Simulation summary

Q: What does r²SCAN give for B19 AuTi (-1% biaxial strain in the (100) plane)?
A: The lowest optical phonon at the zone centre (negative if imaginary) is 75.73 cm⁻¹.

Q: What does r²SCAN give for GaGdGe₂O₇ (space group P2₁/c, #14) (at 600 K)?
A: The lattice thermal conductivity within one 100 nm grain (a) is 1.9 W/(m K), the lattice thermal conductivity within one 100 nm grain (b) is 2.4 W/(m K) and the lattice thermal conductivity within one 100 nm grain (c) is 2.0 W/(m K).

Q: What does r²SCAN give for CuPd₄La₂Sb₃ (space group P4̄m2, #115)?
A: The states at Fermi level with spin-orbit coupling is 0.35 per eV per atom.

Q: What does rVV10 give for C₇H₁₁NO₄ (space group P2₁, #4) (at 2 GPa) (remark: doubtful)?
A: The electron effective mass is 4.24 electron masses.

Q: What does HSE06 give for LiSbBr₆ (space group C2/m, #12)?
A: The theoretical band gap is 1.54 eV.

Q: What does r²SCAN + SOC give for CuAu-ordered GaAs₀.₅P₀.₅?
A: The undoped Seebeck coefficient with scattering by density of states (900 K) is -183 μV/K.

Q: What does r²SCAN+rVV10 shifted to the HSE06 gap give for CsRbSnS3 (space group C2/m)?
A: The refractive index at 589 nm (along b) is 1.97, the refractive index at 589 nm (nearly perpendicular to the bc plane) is 2.08 and the refractive index at 589 nm (at 10° from c) is 2.09.

Task: estimate the r²SCAN result for CsAsTeO₆ (space group P312, #149).
Answer: field gradient Vzz (Cs) -17.2 ×10²¹ V/m², field gradient's asymmetry (Cs) 0.00, quadrupole coupling size (Cs) 1.43 MHz, highest NQR line (Cs) 0.306 MHz, field gradient Vzz (As) 1.00 ×10²¹ V/m² and field gradient's asymmetry (As) 0.00